Computed values

crystal; symmetry; functional; result
Cd₄SO₃; Pm3̄m, No. 221; GGA-PBEsol; "volume of the conventional unit cell 117.1 Å³; number of formula units Z 1; volume per atom 14.64 Å³"
Rh₇Al₃; C2/m, No. 12; GGA-PBEsol; volume of the conventional unit cell (20 atoms) 271.7 Å³
TaC; F-43m; vdW-DF-C09; "volume of the conventional unit cell 110.7 Å³; number of formula units Z 4; volume per atom 13.84 Å³"
CuInSe₂; P3m1, No. 156; PET-MAD-S 1.6 (machine-learned potential); volume of the conventional unit cell (4 atoms) 98.15 Å³
Rb₂(O₂)F₂; P2₁/c, No. 14; r²SCAN; volume of the conventional unit cell (12 atoms) 266.9 Å³
NaIn(TeO₃)₂; Pbca, No. 61; HSE06+D3; volume of the conventional unit cell (80 atoms) 1159 Å³
RbPbAs; P6₃mc, No. 186; GGA-PBEsol; "volume of the conventional unit cell 207.7 Å³; number of formula units Z 2"
TiIrCo2Si4; Pm; SevenNet-l3i5 (machine-learned potential); volume of the conventional unit cell (8 atoms) 102.1 Å³
Fe6Sn3SiGe2; Immm; r²SCAN; "volume of the conventional unit cell 313.6 Å³; number of formula units Z 2"
HfPtSn; F-43m; GGA-PBE; "volume of the conventional unit cell 259.3 Å³; number of atoms in the cell 12"
LiNi2CuB2; P6222; r²SCAN; "volume of the conventional unit cell 174.6 Å³; number of formula units Z 3"
SnZnSe₂; P6̄m2, No. 187; rVV10; "volume of the conventional unit cell (Z = 2) 249.2 Å³; volume per atom 31.16 Å³"
NbAg4; I4/m; HSE; volume of the conventional unit cell (Z = 2) 174.1 Å³
Ti; Fm-3m; PET-OMat-S (machine-learned potential); "volume of the conventional unit cell 68.94 Å³; number of atoms in the cell 4; volume per atom 17.23 Å³"
YPt₂Ge₂; P4/nmm, No. 129; SOGGA11; volume of the conventional unit cell (10 atoms) 188.3 Å³
GaAl₅As₆; Pm, No. 6; GFN1-xTB (tight binding); "volume of the conventional unit cell 264.6 Å³; number of atoms in the cell 12"